Calculated properties

formula  symmetry  theory  result
Sc2BiS  R-3m  r2SCAN  colour CIELAB (L*) 74; colour CIELAB (a*) -1; colour CIELAB (b*) 1; colour CIELAB (C*) 2
CaRhPdAs2  I-4m2  r2SCAN  colour CIELAB (L*) 73; colour CIELAB (a*) 2; colour CIELAB (b*) 5; colour CIELAB (C*) 5
Sr4Pd2In3  C2/m  r2SCAN  colour CIELAB (L*) 83; colour CIELAB (a*) 1; colour CIELAB (b*) 13; colour CIELAB (C*) 13
Rh2MnSb  I4/mmm  r2SCAN  colour CIELAB (L*) 75; colour CIELAB (a*) 1; colour CIELAB (b*) 2
Ag2Te2S  C2/m  r2SCAN+rVV10  colour CIELAB (L*) 56; colour CIELAB (a*) 6; colour CIELAB (C*) 7
BaPdAsO6  P312  r2SCAN  colour CIELAB (L*) 49; colour CIELAB (a*) -6; colour CIELAB (b*) -9; colour CIELAB (C*) 10
SrMg2Zn2Si2  R-3m  r2SCAN  colour CIELAB (L*) 76; colour CIELAB (a*) -5; colour CIELAB (b*) 0.00; colour CIELAB (C*) 5
MgPdAu  Cm  r2SCAN  colour CIELAB (L*) 81; colour CIELAB (a*) 0.00; colour CIELAB (b*) 6; colour CIELAB (C*) 6
Hf3CuAu2Zn3  P-62m  r2SCAN  colour CIELAB (L*) 80; colour CIELAB (a*) 2; colour CIELAB (b*) 7; colour CIELAB (C*) 7
SrCa2ScSe4  P2/m  r2SCAN+rVV10  colour CIELAB (L*) 40; colour CIELAB (a*) 0.00; colour CIELAB (b*) -13; colour CIELAB (C*) 13
Pd4AuIn3  P4/mmm  r2SCAN  colour CIELAB (L*) 74; colour CIELAB (a*) 13; colour CIELAB (b*) 9; colour CIELAB (C*) 15
Ti5Pt3O  P6_3/mcm  r2SCAN  colour CIELAB (L*) 77; colour CIELAB (a*) 6; colour CIELAB (b*) 0.00; colour CIELAB (C*) 6